[DFT-r2SCAN] tetragonal Ba2AgAu4Ge3 (P-4m2, No. 115): density = 9.99 g/cm³
[DFT-r2SCAN] tetragonal Ta2VMn (P4/mmm, No. 123): reflectance (450 nm) = 53 %, reflectance (550 nm) = 52 %, reflectance (633 nm) = 52 %, reflectance (650 nm) = 52 %
[DFT-r2SCAN] triclinic CaMg3Si3O10 (P-1, No. 2): electron density of states mass = 0.44 m_e, effective density of conduction states at 300 K = 7.3e+18 per cm³, distance to the next conduction band = 1.31 eV, hole mass = 14 m_e, hole density of states mass = 9.8 m_e, effective density of valence states at 300 K = 7.7e+20 per cm³
[r2SCAN with spin–orbit coupling] tetragonal AgZn2GaS4 (I-42m, No. 121), conduction electrons: Seebeck coefficient at 600 K (doping 1e+18 per cm³) = -374 μV/K, Seebeck coefficient at 600 K (doping 1e+19 per cm³) = -187 μV/K, Seebeck coefficient at 600 K (doping 1e+20 per cm³) = -60 μV/K
[DFT-r2SCAN] FePd2 (I4/mmm): unscreened plasma energy of free electrons = 6.80 eV, least unscreened plasma energy over polarisations = 5.89 eV, lowest plasmon = 8.40 eV, plasmonic quality −ε1/ε2 at 633 nm = 0.46, sunlight absorbed by an opaque piece = 32 %, daylight through a 10 nm film = 21 %
[r2SCAN and r2SCAN+rVV10] hexagonal CsTbS2 (P63/mmc, No. 194): electronic permittivity = 4.69, ionic permittivity = 6.81, refractive index = 2.17, birefringence = 0.131, reflectance below the gap = 0.136, electronic polarisability = 15.1 Å³ per formula unit
[r2SCAN+rVV10 with HSE06 band edges] AlP(110)/ZnPtF6(01-12) heterojunction: valence offset (film less substrate) = 2.12 eV, conduction offset (film less substrate) = 0.11 eV
[DFT-r2SCAN] rhombohedral potassium hexafluoroarsenate(V) (KAsF6) (R-3, No. 148): energy of formation = -2.65 eV/atom
[r2SCAN+rVV10 with HSE06 band edges] KBr(100)/BaO2(110) heterojunction, fit 2: valence offset (film less substrate) = -1.46 eV, conduction offset (film less substrate) = 0.201 eV
[r2SCAN with HSE06 band edges] dolomite-type CaSn(BO3)2, La-for-Ca substitution (La_Ca), Δμ at the growth limit of lowest defect ΔH_f: formation energy with Fermi level in mid gap = -0.22 eV
[r2SCAN+rVV10] monoclinic SbSe2 (C2/m, No. 12): density = 5.64 g/cm³, energy above competing phases = -2 meV/atom, cohesive energy = 2.98 eV/atom
[DFT-r2SCAN] tetragonal V5Cr4Pd (P4/mmm, No. 123): states at the Fermi level per eV per atom of its element (V 3d) = 0.99, states at the Fermi level per eV per atom of its element (Cr 3d) = 0.49, states at the Fermi level per eV per atom of its element (Pd 4d) = 0.38
[DFT-r2SCAN] tetragonal Co4InGe6 (I-42m, No. 121): mean Bader basin volume (Co) = 12.3 Å³, mean Bader basin volume (In) = 17.1 Å³, mean Bader basin volume (Ge) = 16.3 Å³
[r2SCAN+rVV10 with HSE06 band edges] monoclinic AsS2 (P21, No. 4), As vacancy defect (Vac_As), crystallographic site 2a located at 0.27, 0.28, 0.94 (remark: From another starting structure this defect rearranged the whole cell, so a lower form exists, its energies are upper limits, and its levels may be wrong): zero phonon line (electron capture at charge 0) = 1.13 eV, relaxation energy (electron capture at charge 0) = 0.56 eV, mean phonon energy (electron capture at charge 0) = 25 meV, lower bound on the Huang Rhys factor (electron capture at charge 0) = 22.2, classical barrier to nonradiative capture (electron capture at charge 0) = 0.14 eV, emission peak if radiative (electron capture at charge 0) = 0.57 eV
[r2SCAN with spin–orbit coupling] orthorhombic Ca4N2S (Cmcm, No. 63): undoped Seebeck coefficient (a, 900 K) = -53 μV/K, undoped Seebeck coefficient (b, 900 K) = -664 μV/K, undoped Seebeck coefficient (c, 900 K) = -735 μV/K
[HISS] orthorhombic VBr2I (Cmcm, No. 63), Se-for-Br substitution (Se_Br), 1 out of 16: net spin moment of the cell = 15 μB, largest spin moment on one atom = 1.941 μB
[DFT-r2SCAN] tetragonal Fe2MoAl (P4/mmm, No. 123): resistivity times mean free path along worst axis = 19.8 ×10⁻¹⁶ Ω m²
[G0W0@r2SCAN (with r2SCAN's spin-orbit coupling added)] K2CaCdSb2 (Pmc21): theoretical least direct gap by G0W0 with spin-orbit coupling = 1.10 eV, theoretical excess of the least direct gap over the band gap by G0W0 with spin-orbit coupling = 0.00 eV
[r2SCAN+rVV10] monoclinic C16H12CuN4O4 (C2/c, No. 15): effective density of valence states at 300 K = 2.9e+20 per cm³, distance to the next valence band of its spin = 0.42 eV, distance to the valence top of the other spin = 0.44 eV
[DFT-PBEsol] orthorhombic Sr2Ag (Pnnm, No. 58), pressurized to 4 GPa: lowest optical phonon at the zone centre (negative if imaginary) = 24.02 cm⁻¹
[r2SCAN+U+rVV10] FeBr3 (R-3): highest phonon frequency = 269 cm-1, highest longitudinal phonon frequency at gamma = 265 cm-1, mean phonon frequency = 129 cm-1, Debye temperature of the mean phonon frequency = 248 K, widest phonon gap = 18 cm-1, zero point energy = 24.0 meV/atom
[r2SCAN+U] monoclinic Ga2UBr6 (P21/c, No. 14): hole mass (at 6° from the normal to the bc plane) = 1.8 m_e, hole mass (at 6° from c) = 7.8 m_e, hole mass (along b) = 8.3 m_e
[DFT-HSE06] tetragonal SrMg3SiN4 (I41/a, No. 88): theoretical band gap = 3.80 eV; vs experiment: optical gap = 3.9 eV (tetragonal, UCr4C4-type)
[DFT-PBEsol] Pd7Cu (Fm-3m): lowest optical phonon at the zone centre (negative if imaginary) = 98.35 cm⁻¹, electron-phonon coupling constant λ = 0.282, electrons' mean free path at 300 K = 8.635 nm
[DFT-r2SCAN] orthorhombic Sc6Mg5Al (Cmmm, No. 65): electrons per atom (filled shells, Sc 3d) = 2.0, band centre from the Fermi level (filled shells, Sc 3d) = -1.01 eV, electrons per atom (filled shells, Al 3p) = 3.1, band centre from the Fermi level (filled shells, Al 3p) = -1.99 eV
[DD-RSH-CAM] α-vanadia, native O interstitial (O_i) (remark: further charges may be stable): transition level above valence band (0/-2) = 3.56 eV, transition level below conduction band (0/-2) = 0.92 eV
[DFT-r2SCAN] tetragonal ordered Hf0.5Zr0.5NiPdIn (P-4m2, No. 115): unscreened plasma energy of free electrons = 4.25 eV, lowest plasmon = 13.30 eV, sunlight absorbed by an opaque piece = 46 %, daylight through a 10 nm film = 34 %, width of hyperbolic range = 0.00 eV, mean interband ε2 from 800 to 2500 nm = 31
[DFT-HSE06] monoclinic Na3TbBi2Se6 (C2/m, No. 12) (remark: 4f levels left out): theoretical least direct gap = 2.67 eV
[r2SCAN+U] monoclinic RbNa2Mn3(P2O7)2Cl (C2/c, No. 15): shear modulus = 35.2 GPa, Young's modulus = 88.8 GPa, Poisson ratio = 0.26, density = 3.37 g/cm³, hydrostatic bulk modulus = 59.0 GPa, universal anisotropy index = 0.44
[r2SCAN with spin–orbit coupling] Ca2Ir2Si (C2/c), holes (remark: The undoped crystal's own electrons and holes change the coefficient by 10 μV/K or more up to 10²¹ per cm³ at 300 K, up to 10²¹ at 600 K and up to 10²¹ at 900 K, and the second set's often at heavier doping and lower temperature too. Those values, of which some even have their sign reversed, hang on the overlap, and on giving electrons and holes the same relaxation time. HSE06 gives these bands no gap): Seebeck coefficient at 600 K (doping 1e+18 per cm³) = -16 μV/K, Seebeck coefficient at 600 K (doping 1e+19 per cm³) = -16 μV/K, Seebeck coefficient at 600 K (doping 1e+20 per cm³) = -17 μV/K, Seebeck coefficient at 600 K (doping 1e+21 per cm³) = -16 μV/K
[DFT-r2SCAN] hexagonal Zr4AuZnC2 (P-6m2, No. 187): states at the Fermi level per eV per atom of its element (Zr 4d) = 0.80, states at the Fermi level per eV per atom of its element (Au 5d) = 0.084, states at the Fermi level per eV per atom of its element (Zn 3d) = 0.011, states at the Fermi level per eV per atom of its element (C 2p) = 0.14
[PET-OMAD-S (machine-learned potential)] tetragonal RbAgHgS2 (I-4m2, No. 119): bulk modulus = 29 GPa